Calculations on Sr on Hf's site next to a vacancy of O in HfZrO4 [Pc] (an ordered alloy) with HSE06 hybrid DFT (remark: the host may rearrange around Sr_Hf–v_O(+2)) yield a binding energy Eb for Sr_Hf⁰ + Vac_O²⁺ ⇌ (Sr_Hf-Vac_O)²⁺ (positive means attraction) of 1.07 eV.
Calculations on Mg on Al's site next to N on O's site in θ-Al2O3 [C2/m] with r2SCAN meta-GGA (remark: Mg_Al–N_O(+3) has rearranged away from the named sites; the host may rearrange around Mg_Al–N_O(+3)) yield a binding energy Eb for Mg_Al⁰ + N_O³⁺ ⇌ (Mg_Al-N_O)³⁺ (positive means attraction) of 1.01 eV.
With PBE0, we obtain for the complex formed by substitutional beryllium on the boron site and substitutional beryllium on the boron site (BeB–BeB) in boron nitride [No. 216] a binding energy Eb for Be_B⁻ + Be_B⁻ ⇌ (Be_B-Be_B)²⁻ (positive means attraction) of -0.80 eV.
With PBE0, we obtain for the complex formed by substitutional tantalum on the hafnium site and substitutional tin on the hafnium site (TaHf–SnHf) in m-hafnium(IV) oxide (remark: some electrons of Sn_Hf–Ta_Hf(-2) may be the host's own) a binding energy Eb for Sn_Hf²⁻ + Ta_Hf⁰ ⇌ (Sn_Hf-Ta_Hf)²⁻ (positive means attraction) of 0.17 eV.
With r2SCAN meta-GGA, we obtain for the complex formed by an oxygen vacancy defect and substitutional carbon on the nitrogen site (VO–CN) in sinoite (disilicon dinitride oxide) a binding energy Eb for C_N⁰ + Vac_O²⁺ ⇌ (C_N-Vac_O)²⁺ (positive means attraction) of 0.05 eV, a binding energy Eb for C_N⁰ + Vac_O⁺ ⇌ (C_N-Vac_O)⁺ (positive means attraction) of 0.96 eV, a binding energy Eb for C_N⁰ + Vac_O⁰ ⇌ (C_N-Vac_O)⁰ (positive means attraction) of 0.23 eV, a binding energy Eb for C_N⁻ + Vac_O⁰ ⇌ (C_N-Vac_O)⁻ (positive means attraction) of 0.23 eV and a binding energy Eb for C_N⁻ + Vac_O⁻ ⇌ (C_N-Vac_O)²⁻ (positive means attraction) of -0.43 eV.
With HSE06 hybrid DFT, we obtain for the complex formed by an oxygen vacancy defect and substitutional silicon on the zirconium site (VO–SiZr) in monoclinic zirconium(IV) oxide [No. 14] a binding energy Eb for Fermi level at the host's own trapped hole's level (positive means attraction) of 0.53 eV, a binding energy Eb for Fermi energy at mid-gap (positive means attraction) of 1.11 eV and a binding energy Eb for neutral pair from neutral constituents (positive means attraction) of 0.73 eV.
Calculations on the complex formed by hydrogen in an interstitial position and substitutional carbon on the oxygen site (H_i–C_O) in monoclinic gallium sesquioxide with r2SCAN meta-GGA yield a binding energy Eb for C_O⁰ + H_i⁺ ⇌ (C_O-H_i)⁺ (positive means attraction) of 0.10 eV and a binding energy Eb for C_O²⁻ + H_i⁺ ⇌ (C_O-H_i)⁻ (positive means attraction) of 2.59 eV.
Calculations on the complex formed by substitutional sulfur on the carbon site and substitutional magnesium on the silicon site (SC–MgSi) in 4H-carborundum with HSE06 hybrid DFT yield a binding energy Eb for Mg_Si⁻ + S_C²⁺ ⇌ (Mg_Si-S_C)⁺ (positive means attraction) of 1.85 eV and a binding energy Eb for Mg_Si²⁻ + S_C²⁺ ⇌ (Mg_Si-S_C)⁰ (positive means attraction) of 2.62 eV.
With r2SCAN meta-GGA, we obtain for a vacancy of As next to a vacancy of Ga in zinc-blende GaAs [F-43m] (remark: v_As can rearrange into a lower defect; v_Ga can rearrange into a lower defect) a binding energy Eb for Vac_As⁺ + Vac_Ga⁻ ⇌ (Vac_As-Vac_Ga)⁰ (positive means attraction) of 2.03 eV and a binding energy Eb for Vac_As⁺ + Vac_Ga³⁻ ⇌ (Vac_As-Vac_Ga)²⁻ (positive means attraction) of 1.91 eV.
With r2SCAN meta-GGA, we obtain for the complex formed by sodium in an interstitial position and aluminum at a substitutional site (Na_i–Al_Si) in elemental silicon a binding energy Eb for Al_Si⁻ + Na_i⁺ ⇌ (Al_Si-Na_i)⁰ (positive means attraction) of 0.60 eV.
Calculations on the complex formed by substitutional magnesium on the indium site and substitutional carbon on the oxygen site (MgIn–CO) in bixbyite diindium trioxide [No. 206] with HSE06 hybrid DFT (remark: C_O–Mg_In(+3) has rearranged away from the named sites; the host may rearrange around C_O(+4)) yield a binding energy Eb for C_O⁴⁺ + Mg_In⁻ ⇌ (C_O-Mg_In)³⁺ (positive means attraction) of 2.26 eV.
Calculations on the complex formed by a hafnium vacancy defect and substitutional titanium on the hafnium site (VHf–TiHf) in hafnon (hafnium(IV) silicate) with r2SCAN meta-GGA (remark: the host may rearrange around Ti_Hf–v_Hf(+1); the host may rearrange around v_Hf(+1)) yield a binding energy Eb for Ti_Hf⁰ + Vac_Hf⁺ ⇌ (Ti_Hf-Vac_Hf)⁺ (positive means attraction) of 0.62 eV.